First-principles data

Q: What does r2SCAN+rVV10 give for MgBe2Cl6 (space group C2/m)?
A: The mass density is 2.25 g/cm^3, the energy above the convex hull of competing phases is 41 meV/atom and the cohesive energy per atom is 3.78 eV/atom.

Q: What does r2SCAN give for CoAlWO6 (space group P312)?
A: The mass density is 7.29 g/cm^3, the energy above the convex hull of competing phases is 43 meV/atom and the cohesive energy per atom is 5.98 eV/atom.

Task: estimate the r2SCAN result for trigonal AlWCAs (space group P3m1).
Answer: mass density 7.723 g/cm^3, average nearest-neighbor distance 2.126 angstrom, length of lattice vector a 3.612 angstrom, lattice constant c 5.668 angstrom and ⟨d_NN⟩ (As site, 4-fold coordination) 2.426 angstrom

Q: What does r2SCAN give for Rb3GeF7 (space group P4/mbm)?
A: The mass density is 4.06 g/cm^3, the energy above the convex hull of competing phases is -2 meV/atom and the cohesive energy per atom is 4.10 eV/atom.

Task: estimate the r2SCAN result for orthorhombic TbNi2B6 (space group Cmmm).
Answer: mass density 6.95 g/cm^3, energy above the convex hull of competing phases 61 meV/atom and DOS at the Fermi level 0.21 per eV per atom

Task: estimate the PBEsol result for tetragonal ThCu2Si2 (space group I4/mmm).
Answer: mass density 8.53 g/cm^3 and DOS at the Fermi level 0.28 per eV per atom

Task: estimate the r2SCAN+U+rVV10 result for LiFeCl4 (space group P21/c).
Answer: mass density 2.78 g/cm^3 and energy above the convex hull of competing phases 36 meV/atom

Task: estimate the r2SCAN result for tetragonal PtBe2Al (space group I4/mmm).
Answer: mass density 8.68 g/cm^3, energy above the convex hull of competing phases 172 meV/atom, cohesive energy per atom 4.75 eV/atom and DOS at the Fermi level 0.15 per eV per atom